First-principles data

compound & symmetry & method & volume [Å³ per atom] \\
\hline
Ga$_{2}$Fe$_{2}$S$_{5}$ & #164 & r2SCAN+rVV10 & 18.9 \\